Calculated properties

trigonal calcium beryllium selenide (CaBe<sub>15</sub>Se<sub>16</sub>) (#164); HSE06; magnetic moment: 0.0 μB/atom
Ba3Cr2O7 (P-1); r²SCAN+U; magnetic moment: 0.0 μB/atom
RuNaK2F6 (P2_1/c); r²SCAN; magnetic moment: 0.0 μB/atom
triclinic indium hafnium tantalum oxide (InHf<sub>9</sub>TaO<sub>21</sub>) (#2); r²SCAN; magnetic moment: 0.0 μB/atom